r2SCAN meta-GGA run on LaNi4Ag [F-43m] finished: magnetisation = 0.19 T, spin polarisation at Fermi level = -60 %
r2SCAN+U run on monoclinic cadmium nickel protactinium oxide (Cd₂NiPaO₆) [No. 12] finished: magnetisation = 0.093 T